DFT results

1. ZrGeSb (space group P4/nmm), neutral Zr vacancy: DFT (PBEsol) change of the net moment by a vacancy 0.00 μB
2. Mg2ZnTe3 (space group No. 9), neutral vacant magnesium site (VMg): r2SCAN meta-GGA change of the net moment by a vacancy 0.00 μB
3. rhombohedral BaTiO3 (space group R3m), neutral O vacancy: r2SCAN meta-GGA change of the net moment by a vacancy 1.81 μB
4. kyanite-type Al2GeO5 (space group P-1), neutral O vacancy: r2SCAN meta-GGA change of the net moment by a vacancy 0.00 μB